- Ag5Zn7 (C2/m, #12): r2SCAN C46 -3.8 GPa
- Cd3ZnSTe3 (R3m): Stillinger-Weber (force field) frequency of the lowest Γ-point optical mode (negative values denote imaginary frequencies) 37.90 cm⁻¹
- ScIn2CrS6 (R3, #146): HSE06 high-frequency relative permittivity 7.84, refractive index n 2.80, n_max − n_min 0.008, reflectance R (hν < Eg) 0.224, αel 34.1 Å³ per formula unit
- YPtBi (F-43m, #216): the RPA on a second structure type (on r2SCAN's orbitals) relative energy ΔE of the ZrBeSi structure type (RPA) 268 meV/atom
- MnGa2Se4 (I-42m, #121): r2SCAN and PBEsol+U (remark: signs depend on the cell's orientation) piezoelectric modulus d14 -3.0 pC/N, piezoelectric modulus d36 -0.5 pC/N
- TlH2AsO4 (I-42d, #122): r2SCAN ΔE_hull 13 meV/atom, E_coh 3.79 eV per atom, crystal density 5.18 g/cc, formation energy per atom including spin-orbit coupling -1.141 eV per atom
- Ti6GaSn (Pm-3, #200): r2SCAN volume-normalized absorption cross section of a small nanosphere in water (400–700 nm) 15 μm²/μm³, volume-normalized absorption cross section of a small nanosphere in water (700–1350 nm) 4.4 μm²/μm³
- Hf2RhGe2 (P4/mbm, #127): r2SCAN density of electronic states at εF 0.40 per eV per atom